We ran DFT-r2SCAN on B1 Ba1 S4 Sc1 (No. 11) and found that its mean Bader charge (Ba) is 1.52 e, its mean Bader charge (Sc) is 1.89 e, its mean Bader charge (B) is 1.62 e and its mean Bader charge (S) is -1.26 e.
We ran DFT-r2SCAN on a vanadium-on-Ta substitution in Si6 Ta1 Ti2 (No. 21) (1 out of 4) and found that its lattice constant a is 4.713 Å, its lattice constant b is 8.154 Å, its lattice constant c is 6.537 Å, its mean distance from the doped site to its 10 nearest neighbours is 2.628 Å and its change in volume per atom is -1.156 %.